DFT results

Q: What does r²SCAN give for V2Mo (space group Fmmm)?
A: The spectral position of the reflectivity minimum is 410 nm and the reflectivity at the dip is 52 %.